Calculated properties

* C substituting for Ge or Si at the Si0.75Ge0.25/Si(110) heterointerface, 2D concentration of 1.19×10¹⁴ atoms per cm²: HSE06 (remark: the alloy is an ordered stand-in) relative energy E_rel on an interior Si lattice site (main interface site taken as zero) 0.07 eV, ΔE (substituting for Si in Si atomic layer 2, relative to the main interface site) 0.01 eV, energy with respect to the main interfacial site when replacing Si in the first atomic layer of silicon 0.00 eV, E_rel (Ge site, Si0.75Ge0.25 interior, main interface site = 0) 0.03 eV
* Be in place of Al or Ga at the interface of Al0.25Ga0.75As on GaAs(001), 1.56×10¹⁴ per cm²: r2SCAN E_rel (Ga site, GaAs interior, main interface site = 0) -0.03 eV, E(Ga site, 7th GaAs atomic layer) − E(main interface site) -0.02 eV, energy to move the dopant from the main interface site to the Ga site in the third atomic layer of GaAs 0.00 eV, ΔE vs. main interface site (Ga site, GaAs atomic layer 1) 0.02 eV, ΔE (substituting for Ga in Al0.25Ga0.75As atomic layer 2, relative to the main interface site) 0.04 eV, ΔE (substituting for Al in Al0.25Ga0.75As atomic layer 2, relative to the main interface site) 0.02 eV
* Fe replacing Al, Ga or In at the interface of In0.5Al0.5As grown on (001) In0.5Ga0.5As, 2D concentration of 1.44×10¹⁴ atoms per cm²: r2SCAN ΔE vs. main interface site (Al site, In0.5Al0.5As atomic layer 1) 0.04 eV, E_rel (In site, In0.5Al0.5As interior, main interface site = 0) 0.12 eV, E_rel (Al site, In0.5Al0.5As interior, main interface site = 0) 0.07 eV
* boron replacing silicon at the interface between TiSi(111) and Si(001), 2D concentration of 1.12×10¹⁴ atoms per cm²: r2SCAN (remark: an idealized interface; this method failed its lab check) relative energy E_rel on an interior Si lattice site (main interface site taken as zero) 1.06 eV, energy at the substitutional site in the seventh Si atomic layer relative to the main interface site 0.89 eV, dopant energy on the Si lattice site in the third Si atomic layer from the interface, relative to the primary interface site 0.36 eV, ΔE (substituting for Si in Si atomic layer 2, relative to the main interface site) 0.37 eV, energy with respect to the main interfacial site when replacing Si in the first atomic layer of silicon 0.53 eV, ΔE vs. main interface site (Si site, TiSi atomic layer 1) 0.00 eV
* gallium replacing silicon at the interface between Y3Si5(0001) and Si(111), 2D concentration of 1.3×10¹⁴ atoms per cm²: HSE06 (remark: a nearly equal site gives another shift; an idealized interface; the same calculation in r2SCAN failed its lab check) relative energy E_rel on an interior Si lattice site (main interface site taken as zero) 1.00 eV, dopant energy on the Si lattice site in the third Si atomic layer from the interface, relative to the primary interface site 0.40 eV, ΔE (substituting for Si in Si atomic layer 2, relative to the main interface site) 0.00 eV, ΔE (substituting for Si in Y3Si5 atomic layer 2, relative to the main interface site) 0.05 eV, E_rel (Si site, Y3Si5 interior, main interface site = 0) -0.07 eV
* tin replacing silicon at the interface between NiSi(010) and Si(001), 2D concentration of 1.69×10¹⁴ atoms per cm²: HSE06 (remark: an idealized interface; the same calculation in r2SCAN failed its lab check) relative energy E_rel on an interior Si lattice site (main interface site taken as zero) 0.45 eV, dopant energy on the Si lattice site in the third Si atomic layer from the interface, relative to the primary interface site 0.34 eV, energy with respect to the main interfacial site when replacing Si in the first atomic layer of silicon 0.00 eV, E_rel (Si site, NiSi interior, main interface site = 0) 0.81 eV
* carbon replacing silicon at the interface between NiSi(010) and Si(001), 2D concentration of 1.69×10¹⁴ atoms per cm²: r2SCAN (remark: another sort of site lies lower; an idealized interface; this method failed its lab check) relative energy E_rel on an interior Si lattice site (main interface site taken as zero) 0.84 eV, energy at the substitutional site in the seventh Si atomic layer relative to the main interface site 0.82 eV, dopant energy on the Si lattice site in the third Si atomic layer from the interface, relative to the primary interface site 0.67 eV, ΔE (substituting for Si in Si atomic layer 2, relative to the main interface site) 0.81 eV, energy with respect to the main interfacial site when replacing Si in the first atomic layer of silicon 0.74 eV, ΔE (interface interstitial minus main interface site) -0.32 eV